First-principles data

HfSiC2 (Pmc21) by SevenNet-0 (machine-learned potential) -> unit cell volume 102.4 Å³, number of formula units Z 2
IrAg2CuAl4 (P3m1, trigonal) by PET-OMat-S (machine-learned potential) -> unit cell volume 128.3 Å³, number of atoms in the cell 8
Mo6SnGe (P4/mmm, tetragonal) by rMS-RPBEl -> unit cell volume 127.4 Å³, number of atoms in the cell 8
Al3PAs2 (Imm2) by GFN1-xTB (tight binding) -> unit cell volume (Z = 2) 258.1 Å³
Al2SnTe4 (C2/c, monoclinic) by r²SCAN+rVV10 -> unit cell volume (Z = 4) 895.7 Å³
Hf2Ir2Co2InSi (P-4m2) by PET-OMat-S (machine-learned potential) -> unit cell volume 126.7 Å³, number of formula units Z 1
gamma-TiAl (P4/mmm) by DFT-LDA -> unit cell volume 30.72 Å³, number of atoms in the cell 2, volume per atom 15.36 Å³
Zr2TiSnTe8 (P2/m, monoclinic) by r²SCAN+D3(BJ) -> unit cell volume (12 atoms) 368.3 Å³, volume per atom 30.69 Å³
ZnNiP (P4/nmm, tetragonal) by OFR2 -> unit cell volume (Z = 2) 77.58 Å³
MgCo4Ga3 (R-3m, rhombohedral) by PET-OMat-S (machine-learned potential) -> unit cell volume (hexagonal axes) 293.6 Å³, number of atoms in the cell 24
PtTl2 (I4/mcm, tetragonal) by r2SCAN meta-GGA -> unit cell volume (Z = 4) 271.1 Å³
NiCuAl2 (P4/mmm, tetragonal) by DFT (PBE) -> unit cell volume (4 atoms) 50.74 Å³
sulfur diiodide (P42/mnm, tetragonal) by rev-vdW-DF2 -> unit cell volume 221.8 Å³, number of atoms in the cell 6
LiCa2CuO4 (P4/mmm) by SevenNet-l3i5 (machine-learned potential) -> unit cell volume (8 atoms) 93.63 Å³, volume per atom 11.70 Å³
SiGeN2O (Cc, monoclinic) by r2SCAN meta-GGA -> unit cell volume (20 atoms) 256.3 Å³
Ag2HgGeSe2Te2 (C2, monoclinic) by r2SCAN meta-GGA -> unit cell volume (Z = 2) 470.7 Å³, volume per atom 29.42 Å³
Pt3In5 (R-3m, rhombohedral) by r2SCAN meta-GGA -> unit cell volume (hexagonal axes, Z = 3) 500.2 Å³, volume per atom 20.84 Å³
CdHfAs2O8 (I-4m2, tetragonal) by DFT (PBEsol) -> unit cell volume (24 atoms) 292.0 Å³
TaCo4Si5 (P4/mmm, tetragonal) by HISS -> unit cell volume 109.9 Å³, number of atoms in the cell 10
Suzuki-phase Na6FeCl8 by r²SCAN+U -> unit cell volume 1384 Å³, number of formula units Z 4
L12 AgPt3 by r²SCAN+rVV10 -> unit cell volume 62.04 Å³, number of atoms in the cell 4
CsKTcO4 (P21/m) by r2SCAN meta-GGA -> unit cell volume (Z = 2) 313.7 Å³
AlB7As8 (P-6m2, hexagonal) by PBE+D3(BJ) -> unit cell volume (16 atoms) 304.2 Å³
AuCu2Al (Pmmm, orthorhombic) by DFT (PBEsol) -> unit cell volume 54.19 Å³, number of formula units Z 1